First-principles data

## Pd4GeSi (space group P4mm)
LDA results
cell volume V: 86.88 Å³
number of formula units Z: 1

## BaIr2Sn2 (space group Fddd)
GGA-PBEsol results
cell volume V: 984.9 Å³
number of formula units Z: 8